{"compound": "Ta2NiIrPt2Zn2", "space_group": "C222", "method": "DFT (PBEsol)", "unit cell volume (16 atoms) [Å³]": 230.8}
{"compound": "HfZr2SnO8 (hafnium zirconium tin oxide)", "space_group": "P-42m", "method": "r2SCAN meta-GGA", "volume of the conventional unit cell [Å³]": 134.1, "number of formula units Z": 1}
{"compound": "UPdAs2", "space_group": "P4/nmm", "method": "r2SCAN meta-GGA", "unit cell volume [Å³]": 154.8, "number of formula units Z": 2}
{"compound": "Ba3Ti2S7", "space_group": "I4/mmm", "method": "r2SCAN meta-GGA", "unit cell volume (24 atoms) [Å³]": 582.9}
{"compound": "Pb2CdSnTe4 (lead cadmium tin telluride)", "space_group": "P4mm", "method": "optB88-vdW", "conventional cell volume [Å³]": 274.3, "number of atoms in the cell": 8}
{"compound": "Cd4GeS5", "space_group": "I4/mmm", "method": "PET-MAD-S 1.6 (machine-learned potential)", "unit cell volume [Å³]": 402.0, "number of atoms in the cell": 20}
{"compound": "CoNiSi4 (cobalt nickel silicide)", "space_group": "R-3m", "method": "DFT (PBEsol)", "unit-cell volume (hexagonal axes, 18 atoms) [Å³]": 227.6}
{"compound": "V2B3 (vanadium boride)", "space_group": "Cmcm", "method": "r2SCAN meta-GGA", "unit cell volume (Z = 4) [Å³]": 164.6, "volume per atom [Å³]": 8.230}
{"compound": "Na2Mn3(AsO4)3", "space_group": "C2/c", "method": "r²SCAN+U", "unit cell volume [Å³]": 976.8, "number of atoms in the cell": 80}
{"compound": "ordered Mg0.25Cd0.75O", "space_group": "I4/mmm", "method": "DFT (PBEsol)", "cell volume (16 atoms) [Å³]": 196.2, "volume per atom [Å³]": 12.26}
{"compound": "SrPbO3 (strontium lead oxide)", "space_group": "Imma", "method": "r2SCAN meta-GGA", "conventional cell volume [Å³]": 298.5, "number of atoms in the cell": 20, "volume per atom [Å³]": 14.92}
{"compound": "CdIn", "space_group": "P-6m2", "method": "CHGNet 0.3.0 (machine-learned potential)", "unit cell volume (2 atoms) [Å³]": 50.66}
{"compound": "Co3O4 (cobalt oxide)", "space_group": "Fd-3m", "method": "DFT (PBEsol)", "remark": "not the ground state", "unit cell volume [Å³]": 508.9, "number of formula units Z": 8, "volume per atom [Å³]": 9.087}
{"compound": "Y-Co-Ni compound YCo4Ni", "space_group": "Cmmm", "method": "DFT (PBEsol)", "volume of the unit cell [Å³]": 157.8, "number of formula units Z": 2}
{"compound": "ordered Hf0.5Ti0.5VSi", "space_group": "Pmma", "method": "r2SCAN meta-GGA", "conventional cell volume [Å³]": 181.7, "number of atoms in the cell": 12}
{"compound": "GaSb", "space_group": "P4/mmm", "method": "DFT (PBE)", "cell volume V [Å³]": 49.60, "number of atoms in the cell": 2}
{"compound": "Ag2Zn9In", "space_group": "R-3m", "method": "r2SCAN meta-GGA", "unit cell volume (hexagonal axes) [Å³]": 568.4, "number of formula units Z": 3}
{"compound": "Ni-Mn compound NiMn", "space_group": "R-3m", "method": "vdW-DF2", "remark": "doubtful: it relaxed to a cell whose proportions differ from the given one's by over 8%", "unit cell volume (hexagonal axes, 6 atoms) [Å³]": 80.42}
{"compound": "SnGeTe2", "space_group": "Fd-3m", "method": "DFT (PBE)", "unit cell volume [Å³]": 1906, "number of formula units Z": 16}
{"compound": "Ba2HfPbO6 (barium hafnium lead oxide)", "space_group": "P4/mmm", "method": "DFT (PBEsol)", "volume of the unit cell (10 atoms) [Å³]": 149.9}
{"compound": "CuAuO2 (copper gold oxide)", "space_group": "P63/mmc", "method": "DFT (PBEsol)", "remark": "doubtful", "volume of the unit cell [Å³]": 92.71, "number of atoms in the cell": 8}
{"compound": "Ca-Pt compound CaPt", "space_group": "Cmcm", "method": "r2SCAN meta-GGA", "unit cell volume [Å³]": 182.0, "number of formula units Z": 4}
{"compound": "CaSc4Si3O13", "space_group": "P63", "method": "r2SCAN meta-GGA", "conventional cell volume (42 atoms) [Å³]": 467.9}
{"compound": "CdHgSnSiP4", "space_group": "Ama2", "method": "DFT (PBEsol)", "volume of the unit cell (32 atoms) [Å³]": 737.6}
{"compound": "Pb2SnTiO6 (lead tin titanium oxide)", "space_group": "P4/mmm", "method": "DFT (PBE)", "cell volume [Å³]": 132.9, "number of atoms in the cell": 10}
{"compound": "gamma′-U2Mo", "method": "PBEsol+D3(BJ)-ATM+SOC", "unit cell volume [Å³]": 106.5, "number of formula units Z": 2}
{"compound": "ordered MgGe2Te1.5Se1.5", "space_group": "Cm", "method": "PET-OMAD-S (machine-learned potential)", "volume of the conventional unit cell [Å³]": 574.7, "number of atoms in the cell": 24}
{"compound": "AgCu3O2 (silver copper oxide)", "space_group": "Cmce", "method": "r²SCAN+U", "unit cell volume (24 atoms) [Å³]": 339.8, "volume per atom [Å³]": 14.16}
{"compound": "LaCoH6", "space_group": "R-3m", "method": "PET-OMat-S (machine-learned potential)", "unit cell volume (hexagonal axes) [Å³]": 202.0, "number of atoms in the cell": 24}
{"compound": "B3O4F", "space_group": "Cmc21", "method": "r2SCAN meta-GGA", "volume of the conventional unit cell (32 atoms) [Å³]": 255.0, "volume per atom [Å³]": 7.970}
{"compound": "ZnGeN2", "space_group": "P3m1", "method": "PET-MAD-S 1.6 (machine-learned potential)", "unit cell volume [Å³]": 46.09, "number of formula units Z": 1}
{"compound": "Sc-Zn-Cd-Sn compound Sc2ZnCdSn2", "space_group": "Amm2", "method": "PET-MAD-S 1.6 (machine-learned potential)", "volume of the conventional unit cell [Å³]": 249.8, "number of formula units Z": 2, "volume per atom [Å³]": 20.82}